ScPd<sub>5</sub>Al<sub>2</sub> (space group I4/mmm); r2SCAN meta-GGA; absorption of a small sphere in water (400 to 700 nm) 12 μm²/μm³; absorption of a small sphere in water (700 to 1350 nm) 5.5 μm²/μm³